DFT results

crystal; space group; functional; remark; result
HgSc₈Cr₈F₄₈; F4̄3m, #216; r2SCAN+U; -; cell volume (260 atoms) 3874 Å³
RbAu(SeO₄)₂; C2/m, #12; optB86b-vdW; -; "cell volume 375.8 Å³; number of atoms in the cell 24"
CaSnH₄; P6̄m2, #187; PET-MAD-S 1.6 (machine-learned potential); doubtful: it relaxed to a cell whose proportions differ from the given one's by over 8%; "cell volume 66.62 Å³; number of formula units Z 1; volume per atom 11.10 Å³"
TiSi (titanium monosilicide); Cmmm, #65; PET-OMat-S (machine-learned potential); -; "cell volume 58.46 Å³; number of formula units Z 2"
WPt2; Immm; r²SCAN; -; cell volume (Z = 2) 91.02 Å³
Cs₆OPo₂; P3̄m1, #164; MS-B86bl; -; cell volume (9 atoms) 442.0 Å³
LiSrN; Pnma, #62; r2SCAN+rVV10; -; "cell volume 196.4 Å³; number of formula units Z 4"
Ca2FeO3Cl; P4/nmm; r2SCAN+D3(BJ); -; "cell volume (14 atoms) 198.3 Å³; volume per atom 14.16 Å³"
LiAlSnSe₄; I4̄, #82; PET-MAD-S 1.6 (machine-learned potential); -; cell volume (14 atoms) 374.4 Å³
Pb₂HfTiO₆; I4mm, #107; GGA-PBEsol; -; "cell volume (20 atoms) 263.5 Å³; volume per atom 13.17 Å³"
rock salt titanium mononitride; -; r2SCAN, at 300 K with vibrations; -; "cell volume (Z = 4) 76.64 Å³; volume per atom 9.580 Å³"
Zn4P6N12S; I-43m; PET-OMat-S (machine-learned potential); -; "cell volume 560.5 Å³; number of formula units Z 2; volume per atom 12.19 Å³"
ScP2S4Cl; P4/mmm; GGA-PBEsol; -; "cell volume (8 atoms) 176.7 Å³; volume per atom 22.08 Å³"
Ti₂VWC₄; P2/m, #10; r²SCAN; -; "cell volume (Z = 1) 78.80 Å³; volume per atom 9.850 Å³"
BaPbSn₂O₆; P4/mmm, #123; GGA-PBEsol; -; "cell volume 137.4 Å³; number of atoms in the cell 10"
NbS2; C2/m; rVV10; -; "cell volume (Z = 2) 119.3 Å³; volume per atom 19.88 Å³"